TbRh3B2 (P6/mmm)
functional: DFT-r2SCAN
E_above_hull: 0.0 meV per atom
N(E<sub>F</sub>): 0.36 per eV per atom
unenhanced Sommerfeld coefficient γ: 5.04 mJ/(mol K²)
density ρ: 10.35 g/cm^3